DFT results

Q: What does r²SCAN+rVV10 give for La6SiP2Te3 (space group C2/m, monoclinic)?
A: The La 5d projected DOS at the Fermi level (states/eV per La atom) is 0.60, the La 4f projected DOS at the Fermi level (states/eV per La atom) is 0.074, the Si 3p projected DOS at the Fermi level (states/eV per Si atom) is 0.14, the P 3p projected DOS at the Fermi level (states/eV per P atom) is 0.054, the Te 5s projected DOS at the Fermi level (states/eV per Te atom) is 0.002 and the Te 5p projected DOS at the Fermi level (states/eV per Te atom) is 0.073.

Task: estimate the DFT (r2SCAN) result for Ta4CoAs (space group P4/mcc, tetragonal).
Answer: interband contribution to ε2 at 3 eV 22 and interband contribution to ε2 at 5 eV 14